{"formula": "CaYbBe4As4", "sg": "No. 164", "case": "temperature: 300, grain: 50", "xc": "Boltzmann equation in PET-OMat, on a structure that the potential relaxed and DFT didn't", "off-diagonal share of the lattice thermal conductivity at 300 K in an MLIP-based BTE calculation [%]": 1.46, "4ph share of the total scattering rate of heat-carrying phonons at 300 K (phonon BTE with an ML potential) [%]": 10.4, "phonon mean free path at 50% cumulative lattice thermal conductivity at 300 K (BTE, machine-learning potential) [nm]": 38.0, "MLIP lattice thermal conductivity in the a direction at 300 K from the phonon BTE [W/(m K)]": 12.12, "κL along b at 300 K (BTE, MLIP) [W/(m K)]": 12.12, "phonon thermal conductivity along the c axis at 300 K from the BTE with an ML potential [W/(m K)]": 2.96}
{"formula": "Ge3N4", "sg": "No. 176", "case": "temperature: 300", "xc": "Boltzmann equation in PET-MAD, on a structure that the potential relaxed and DFT didn't", "off-diagonal share of the lattice thermal conductivity at 300 K in an MLIP-based BTE calculation [%]": 0.45, "4ph share of the total scattering rate of heat-carrying phonons at 300 K (phonon BTE with an ML potential) [%]": 5.5, "phonon mean free path at 50% cumulative lattice thermal conductivity at 300 K (BTE, machine-learning potential) [nm]": 82.8, "MLIP lattice thermal conductivity in the a direction at 300 K from the phonon BTE [W/(m K)]": 33.41, "κL along b at 300 K (BTE, MLIP) [W/(m K)]": 33.41, "phonon thermal conductivity along the c axis at 300 K from the BTE with an ML potential [W/(m K)]": 100.94}